Simulation summary

At the r2SCAN level, PdAg2Au in P4/mmm (remark: metallic, and in good metals electrons carry most of the heat) shows a Pugh ratio (K/G) of 3.81, a P-wave velocity V_P of 3.74 km/s, a shear-wave speed c_s of 1.65 km/s, a Debye-averaged speed of sound of 1.86 km/s, a Debye temperature of 217 K and a κ_ph,min of 0.60 W m⁻¹ K⁻¹.

At the r2SCAN level, CsV₃O₈ in #11 shows an electron effective mass along [010] of 1.8 m_e and an electron effective mass along [100] of 2.4 m_e.

At the r2SCAN and r2SCAN+rVV10 level, Zr2SeS3 in C2/m shows an ion-clamped dielectric constant of 8.37, an ionic permittivity of 23.4, an optical index n of 2.89, a linear birefringence of 0.994, a reflectance in the transparent region below the gap of 0.236 and a high-frequency polarizability α_∞ of 24.7 Å³ per formula unit.

According to r2SCAN, Ni₄Be₈Ge in #87 has a magnetization M of 0.00 μB per atom.

At the r2SCAN+rVV10 level, KSbSeS in Cc shows a V/N of 31.2 Å3/atom.

According to r2SCANh, Mg₁₆In₇SbP₈N₃₂ in #8 has a magnetization M of 0.00 μB per atom.

According to r2SCAN, La2Pd2Au in P4/mbm has a width of the hyperbolic frequency range of 0.00 eV and an avg. Im ε_inter for λ from 800 to 2500 nm of 33.

According to r2SCAN, Sc₂MnPdC in #123 has a Curie–Weiss temperature of -616 K.

At the r2SCAN shifted to the HSE06 gap level, Zn₂SnGeP₄ in #82 shows a calculated absorption threshold measured from the band-gap energy of 0.17 eV, an E_onset (direct absorption, α = 10/μm) of 2.69 eV, an α at 589 nm (direct transitions only) of 1.6 per μm and an ideal solar cell efficiency for a 0.5 μm thick absorber with direct absorption only of 19.1 %.

At the r2SCAN+rVV10 level, Sr₂GeS₄ in #62 shows an electric field gradient (EFG) V_zz at germanium nuclei of 2.10 ×10²¹ V/m², a η_Q(Ge) of 0.91, an unsigned quadrupole coupling constant (QCC) of Ge of 9.96 MHz and a frequency of the uppermost Ge NQR line of 1.54 MHz.

At the r2SCAN+rVV10 level, Tl₂PbCl₂F₂ in #139 shows a conduction-band effective mass of 0.80 m_e.

According to vdW-DF-C09, Rb₄TiVF₁₀ in #12 has a calculated band-gap energy of 0.00 eV.